First-principles data

tetragonal Sr2ZnN2(001) on a tetragonal Cu2ZnSnS4(100) substrate | r2SCAN+rVV10 | separation work: 0.949 J m⁻² | shortest distance across the interface: 2.92 Å | interface dipole (ID): -3.29 eV